Computed values

r2SCAN+rVV10 predicts that C$_{28}$H$_{36}$S$_2$ in P$\bar{1}$, No. 2 has an energy spacing of the two uppermost valence bands of 0.26 eV.